compound	space group	theory	unit cell volume [Å³]	number of atoms in the cell	volume per atom [Å³]
SiGe7	P3m1, No. 156	GGA-PBEsol	178.8	8	22.35